First-principles data

MACE-MPA-0 (machine-learned potential) predicts that tungsten mononitride (P63mc) has a conventional cell volume (4 atoms) of 48.11 Å³.
PBE+U predicts that Ni3Sr2Ba2F14 (P-62m) has a conventional cell volume of 309.5 Å³ and a number of atoms in the cell of 21.
PET-OMAD-S (machine-learned potential) predicts that iridium monosilicide (P21/c) has a conventional cell volume of 109.1 Å³ and a number of atoms in the cell of 8.
r2SCAN+rVV10 gives TlCdFI2 (P21/m) (remark: doubtful: it relaxed to a cell whose proportions differ from the given one's by over 8%) a conventional cell volume of 320.5 Å³, a number of atoms in the cell of 10 and a volume per atom of 32.05 Å³.
r2SCAN gives GaCu5O4 (P21/m) a conventional cell volume of 223.4 Å³ and a number of atoms in the cell of 20.
vdW-DF gives SnY2ZnN4 (I-42m) a conventional cell volume (16 atoms) of 272.2 Å³ and a volume per atom of 17.01 Å³.
r2SCAN gives lithium hexafluorostannate (P42/mnm) a conventional cell volume of 201.2 Å³ and a number of formula units Z of 2.
PET-OMat-S+D3(BJ) (machine-learned potential) gives PtI2Br (C2/c) a conventional cell volume of 984.0 Å³ and a number of formula units Z of 8.
r2SCAN+rVV10 gives tricopper silicide (I4/mmm) a conventional cell volume of 92.18 Å³, a number of atoms in the cell of 8 and a volume per atom of 11.52 Å³.
r2SCAN+rVV10 gives CuGa2AsSe2 (I-4m2) a conventional cell volume (Z = 2) of 262.3 Å³.
r2SCAN gives Ga3RhIr2Mg3 (P-62m) a conventional cell volume (9 atoms) of 139.2 Å³.
r2SCAN predicts that Mn3SiH (P4mm) has a conventional cell volume (5 atoms) of 50.65 Å³.
r2SCAN predicts that FeNaP (P4/nmm) has a conventional cell volume of 102.4 Å³, a number of formula units Z of 2 and a volume per atom of 17.06 Å³.
r2SCAN+rVV10 gives Pd2TeSeO6 (Cm) a conventional cell volume of 287.3 Å³ and a number of formula units Z of 2.
r2SCAN gives Pt4ThK (F-43m) a conventional cell volume (24 atoms) of 464.9 Å³.
MACE-MPA-0 (machine-learned potential) predicts that Al2InAs2Sb (Pm) has a conventional cell volume of 324.1 Å³, a number of atoms in the cell of 12 and a volume per atom of 27.01 Å³.